Calculated properties

r2SCAN meta-GGA predicts that Li8SiO6 (P63cm) has an average on-site force constant of Li of 92 N/m, an average on-site force constant of Si of 747 N/m and an average on-site force constant of O of 237 N/m.
r2SCAN meta-GGA predicts that perovskite LuGaO3 (Pnma) has an average on-site force constant of Lu of 245 N/m, an average on-site force constant of Ga of 280 N/m and an average on-site force constant of O of 204 N/m.